- Ta3W2Ni (Cmmm): MACE-MPA-0 (machine-learned potential) E_form -0.09 eV atom⁻¹
- Ce2ThO6 (Immm, No. 71): DFT (r2SCAN) E_form -3.87 eV atom⁻¹
- W3O7(PO4)F (P1): HSE06+D3 E_form -2.10 eV atom⁻¹
- Zr2NiSi2 (Immm): RPA@r2SCAN E_form -0.87 eV atom⁻¹